Compound  Symmetry  Case  Method  Remark  E_surf [J m-2]
Na2BaO(001)  No. 129  -  r2SCAN  -  0.1
NiAgSe3  C2/m  (010) surface, 11.6 Å film  HSE06  doubtful: it includes the strain energy of another functional's geometry  0.8
EuSc22HfTe12Se24(101)  No. 25  -  r2SCAN+rVV10  -  0.6
V3WRu2  Cmmm  (010) surface, 19.1 Å film  PBEsol  -  3.2
Ta2Re4B3(211)  No. 46  -  r2SCAN+rVV10  -  3.4
Ti2Cu(110)  No. 139  -  r2SCAN  -  2.2
Ca2YNbO6(10-1)  No. 14  -  r2SCAN  -  1.2
Ni4Pd3Cu(001)  No. 99  -  r2SCAN  -  1.6
Sr3Zr2O7(011)  No. 63  -  r2SCAN  -  1.1
RbMnTe2  I-4m2  (112) surface  r2SCAN  -  0.1
Ba2V2O7  P-1  (010) surface, ending in O over O, O, O and BaO  r2SCAN  -  0.4
PtInSn(211)  No. 216  -  r2SCAN+rVV10  -  1.2